PET-OMat-S (machine-learned potential) gives Hf2Mn3Ga (R-3m) (remark: without LO-TO splitting) a top zone-centre optical mode of 336 cm^-1.